First-principles data

Task: estimate the r2SCAN result for HfPd₆Sb (space group P4/mmm).
Answer: elastic tensor component C11 262 GPa, elastic tensor component C12 114 GPa, elastic tensor component C13 144 GPa, elastic tensor component C33 248 GPa, elastic tensor component C44 84.1 GPa and elastic tensor component C66 42.2 GPa

Task: estimate the PBEsol result for Fe at the W position (next to 4 V and 4 W) in NbVW₂ (space group F4̄3m) (12.5% Fe-doped).
Answer: DOS near EF (about ±0.4 eV) 0.709 states/eV per atom

Task: estimate the r2SCAN result for ordered LaMg₀.₅Zn₁.₅ (space group P3̄m1).
Answer: bulk elastic modulus 50 GPa

Q: What does r2SCAN give for SrMg₂WN₄ (space group Pmn2₁)?
A: The root-mean-square displacement of strontium atoms along a at 298 K is 0.077 Å, the Sr rms displacement from equilibrium along b, ⟨u_b²⟩^(1/2), at 298 K is 0.104 Å, the 298 K rms displacement ⟨u_c²⟩^(1/2) of strontium atoms is 0.086 Å, the root-mean-square displacement of magnesium atoms along a at 298 K is 0.081 Å, the Mg rms displacement from equilibrium along b, ⟨u_b²⟩^(1/2), at 298 K is 0.081 Å and the 298 K rms displacement ⟨u_c²⟩^(1/2) of magnesium atoms is 0.082 Å.

Q: What does r2SCAN with spin–orbit coupling give for wurtzstannite Cu₂HgGeS₄ (remark: The undoped crystal's own electrons and holes change the coefficient by 10 μV/K or more up to 10¹⁹ per cm³ at 600 K and up to 10²⁰ at 900 K, and the second set's often at heavier doping and lower temperature too. Those values, of which some even have their sign reversed, hang on the gap, and on giving electrons and holes the same relaxation time. r2SCAN usually makes a gap too narrow. HSE06 gives these bands a gap of 1.18 eV)?
A: The undoped c-axis Seebeck coefficient at 300 K is -534 μV/K, the undoped c-axis Seebeck coefficient at 600 K is -262 μV/K and the undoped c-axis Seebeck coefficient at 900 K is -178 μV/K.

Task: estimate the r2SCAN result for PuMoB₄ (space group Pbam).
Answer: Pu 6d orbital occupancy per atom 2.4, occupied Pu 6d band center relative to the Fermi level -4.29 eV, Pu 5f orbital occupancy per atom 5.2, occupied Pu 5f band center relative to the Fermi level -1.25 eV, Mo 4d orbital occupancy per atom 4.9 and occupied Mo 4d band center relative to the Fermi level -3.19 eV

Q: What does r2SCAN give for Mg₃Ag₄Al₄ (space group Immm)?
A: The Ag 4d orbital occupancy per atom is 9.8, the occupied Ag 4d band center relative to the Fermi level is -5.86 eV, the Al 3p orbital occupancy per atom is 2.7 and the occupied Al 3p band center relative to the Fermi level is -3.27 eV.

Q: What does r2SCAN+DMFT at 600 K with a fixed double counting give for Cr₄TcMn₅H₁₀ (space group P4/mmm) (double counting: fixed, bands: r2scan, kelvin: 600)?
A: The minimum of the magnetic-ion character at the VBM and at the CBM (DMFT, 0 if gapless or if the gap is set by a wide band) is 0.00 %.

Task: estimate the r2SCAN result for AcURu₂ (space group R3̄m).
Answer: partial DOS of Ac 6d states at EF per eV and Ac atom 0.44, partial DOS of Ac 5f states at EF per eV and Ac atom 0.079, partial DOS of U 6d states at EF per eV and U atom 0.40, partial DOS of U 5f states at EF per eV and U atom 1.01 and partial DOS of Ru 4d states at EF per eV and Ru atom 0.17

Task: estimate the r2SCAN result for YbCoH₄ (space group Cmcm).
Answer: V/N 8.2 Å³ per atom

Task: estimate the r2SCAN result for Rb₂PbF₄ (space group Pbam).
Answer: V/N 21.4 Å³ per atom

Q: What does r2SCAN+rVV10 shifted to the HSE06 gap give for BaZnSnS₄ (space group Fdd2)?
A: The static index of refraction (electronic only) is 2.24, the electronic dielectric constant is 5.02, the RI at 589 nm is 2.35, the optical anisotropy Δn in the long-wavelength limit is 0.142, the birefringence at a wavelength of 589 nm is 0.171 and the Abbe number is 16.